Calculated properties

CrV4N5 [Amm2, No. 38] was studied in PBE, where its unit-cell volume equals 169.6 Å³ and its number of atoms in the cell equals 20.

Within CHGNet 0.3.0 (machine-learned potential), CuPt-type InGaP2 is found to have a conventional cell volume (hexagonal axes) of 277.2 Å³ and a number of formula units Z of 3.